Computed values

According to r²SCAN, Fe3Co5 (Fmmm, no. 69) has an unscreened Drude plasma frequency ħω_p of 7.43 eV, a lowest plasmon excitation energy of 6.88 eV, a plasmonic quality factor −ε1/ε2 at 633 nm of 0.10, a percentage of solar radiation absorbed by an opaque slab of 34 %, a luminous transmittance T_lum for a 10 nm thin film of 24 % and a spectral width of the indefinite-permittivity range of 0.00 eV.

According to r²SCAN, ZrTaZn4 (F-43m, no. 216) has an unscreened Drude plasma frequency ħω_p of 2.79 eV, a lowest plasmon excitation energy of 15.35 eV, a plasmonic quality factor −ε1/ε2 at 633 nm of 0.08, a percentage of solar radiation absorbed by an opaque slab of 44 %, a luminous transmittance T_lum for a 10 nm thin film of 27 % and a mean interband ε″ (800–2500 nm) of 41.

According to r²SCAN, Y3Rh4In4 (Immm, no. 71) has an unscreened Drude plasma frequency ħω_p of 3.27 eV, a minimum unscreened plasma energy over polarizations of 2.68 eV, a lowest plasmon excitation energy of 12.46 eV, a plasmonic quality factor −ε1/ε2 at 633 nm of 0.21, a percentage of solar radiation absorbed by an opaque slab of 37 % and a luminous transmittance T_lum for a 10 nm thin film of 23 %.

According to r²SCAN, Ta2Fe3Sn (P63/mmc) has an unscreened Drude plasma frequency ħω_p of 1.87 eV, a minimum unscreened plasma energy over polarizations of 1.81 eV, a lowest plasmon excitation energy of 19.02 eV, a percentage of solar radiation absorbed by an opaque slab of 42 %, a luminous transmittance T_lum for a 10 nm thin film of 21 % and a spectral width of the indefinite-permittivity range of 0.00 eV.

According to r²SCAN, LaMg6Ni6 (Immm, no. 71) has an unscreened Drude plasma frequency ħω_p of 3.17 eV, a minimum unscreened plasma energy over polarizations of 2.66 eV, a lowest plasmon excitation energy of 11.24 eV, a plasmonic quality factor −ε1/ε2 at 633 nm of 0.64, a percentage of solar radiation absorbed by an opaque slab of 35 % and a luminous transmittance T_lum for a 10 nm thin film of 31 %.

According to r²SCAN, Sc2ZrCuO (P4/mmm, no. 123) has an unscreened Drude plasma frequency ħω_p of 3.28 eV, a minimum unscreened plasma energy over polarizations of 2.67 eV, a lowest plasmon excitation energy of 8.29 eV, a percentage of solar radiation absorbed by an opaque slab of 48 %, a luminous transmittance T_lum for a 10 nm thin film of 27 % and a spectral width of the indefinite-permittivity range of 0.00 eV.

According to r2SCAN+rVV10, Pt2RhTe6 (P-31m, no. 162) has an unscreened Drude plasma frequency ħω_p of 4.02 eV, a minimum unscreened plasma energy over polarizations of 3.20 eV, a lowest plasmon excitation energy of 19.09 eV, a plasmonic quality factor −ε1/ε2 at 633 nm of 0.04, a percentage of solar radiation absorbed by an opaque slab of 41 % and a luminous transmittance T_lum for a 10 nm thin film of 17 %.

According to r²SCAN, VMoB3 (Cmcm, no. 63) has an unscreened Drude plasma frequency ħω_p of 5.17 eV, a minimum unscreened plasma energy over polarizations of 4.19 eV, a plasmonic quality factor −ε1/ε2 at 633 nm of 0.35, a percentage of solar radiation absorbed by an opaque slab of 36 %, a luminous transmittance T_lum for a 10 nm thin film of 26 % and a spectral width of the indefinite-permittivity range of 0.00 eV.